{"compound": "MgBiO3 (magnesium bismuth oxide)", "space_group": "R-3, #148", "system": "(10-10) plane strained biaxially by -1%", "method": "MACE-MPA-0 (machine-learned potential)", "lowest zone-center optical phonon frequency (negative if imaginary) [cm^-1]": 89.93}
{"compound": "Cs2AgInCl6 double perovskite", "space_group": "Fm-3m", "method": "r2SCAN+rVV10 and r2SCAN", "electron Fröhlich parameter αe": 2.29, "binding energy of the electron polaron [meV]": 51, "conduction-band polaron mass [mₑ]": 0.46, "hole Fröhlich coupling constant": 4.62, "polaron binding energy for holes [meV]": 106}
{"compound": "intermetallic MnRhZn2", "space_group": "Fm-3m, #225", "method": "r²SCAN", "average Bader volume of Mn [Å^3]": 11.7, "average Bader volume of Rh [Å^3]": 18.3, "average Bader volume of Zn [Å^3]": 12.2}
{"compound": "RbKF2", "space_group": "R-3m", "method": "r²SCAN", "lowest zone-center optical phonon frequency (negative if imaginary) [cm^-1]": 94.31}
{"compound": "intermetallic LaPdSn", "space_group": "P-6m2, #187", "method": "MACE-MPA-0 (machine-learned potential)", "lowest zone-center optical phonon frequency (negative if imaginary) [cm^-1]": 65.52}
{"compound": "DyPdAs (dysprosium palladium arsenide)", "space_group": "Pnma, #62", "method": "r²SCAN", "elastic constant C44 [GPa]": 59.3, "elastic constant C55 [GPa]": 49.8, "elastic constant C66 [GPa]": 67.8}
{"compound": "intermetallic Ba2AuBi", "space_group": "Fm-3m, #225", "method": "AMSET without the carriers' screening of phonons (r2SCAN's bands fitted to HSE06's, with spin-orbit coupling)", "relative contribution of polar optical phonons to electron scattering in the pure crystal at room temperature [%]": 97, "best-to-worst-axis S²σ ratio at room temperature from AMSET, at the electron concentration that maximizes the best-axis S²σ": 1.0, "AMSET power factor at room temperature and optimal electron doping along the most favourable axis [μW/(cm K²)]": 52.5, "electrical conductivity at an electron concentration of 10¹⁹ cm⁻³ and 300 K (AMSET) [S/cm]": 491, "μe (n = 10¹⁹ cm⁻³, 300 K, AMSET) [cm² V⁻¹ s⁻¹]": 306}
{"compound": "K2CeUN4", "space_group": "P2/m", "method": "r²SCAN", "energy above the convex hull [meV/atom]": 0.0, "atomization energy per atom [eV atom⁻¹]": 4.96, "theoretical density [g/cm³]": 6.09, "formation energy per atom including spin-orbit coupling [eV atom⁻¹]": -1.203}
{"compound": "In2GeS4", "space_group": "C2/m, #12", "method": "r²SCAN", "Vzz at the In nucleus [×10²¹ V/m²]": -4.71, "asymmetry parameter η of the In EFG tensor": 0.71, "magnitude of the In quadrupole coupling constant [MHz]": 87.8, "highest In NQR frequency [MHz]": 14.0, "Vzz at the Ge nucleus [×10²¹ V/m²]": 1.13, "asymmetry parameter η of the Ge EFG tensor": 0.85}
{"compound": "C7H17NO2Si", "space_group": "P21", "method": "r2SCAN with spin–orbit coupling", "energy separation of the spin-split valence bands [meV]": 0.00, "spin-splitting energy ΔE (CB) [meV]": 0.00}
{"compound": "Sc6Ge2SiSe3", "space_group": "C2/m, #12", "method": "r²SCAN", "electronic DOS at the Fermi energy [per eV per atom]": 0.15}
{"compound": "Mg2NiPdO6", "space_group": "R3", "method": "MACE-MPA-0 (machine-learned potential)", "bulk modulus B0 [GPa]": 126}